First-principles data

| Crystal | Symmetry | Theory | Remark | Result |
|---|---|---|---|---|
| Ca24Mg7PdO32 | #12 | PBE0 | - | conventional cell volume (Z = 2) 1632 Å³ |
| Zr4Rh3Au | #44 | r2SCAN | - | unit cell volume (16 atoms) 299.2 Å³ |
| BaCaSn2O6 | #6 | rigid-ion Morse (force field) | doubtful | volume of the conventional unit cell 135.2 Å³; number of formula units Z 1; volume per atom 13.52 Å³ |
| Sn7Ge6Si | #160 | PBEsol | - | unit cell volume (hexagonal axes, 42 atoms) 1192 Å³ |
| WAsO4 | #88 | PBEsol | - | conventional cell volume 266.6 Å³; number of formula units Z 4; volume per atom 11.11 Å³ |
| Na2PtCl6 | #148 | r2SCAN+rVV10 | - | volume of the unit cell (hexagonal axes) 625.9 Å³; number of formula units Z 3 |
| Pd5Al | #59 | r2SCAN | - | unit-cell volume 175.6 Å³; number of formula units Z 2 |
| K3NaBe2F8 | P-3m1 | r2SCAN | - | volume of the conventional unit cell 191.9 Å³; number of formula units Z 1; volume per atom 13.71 Å³ |
| KZr2Se3S | #63 | r2SCAN+rVV10 | - | cell volume 815.4 Å³; number of atoms in the cell 28 |
| HgSe | #63 | r2SCAN+D4 | - | unit cell volume (Z = 4) 237.4 Å³ |
| Zr5C2N3 | C2/m | PET-OMat-S (machine-learned potential) | - | unit cell volume (Z = 2) 250.2 Å³ |
| Ta2Cu3 | #139 | r2SCAN | - | conventional cell volume (Z = 2) 141.8 Å³ |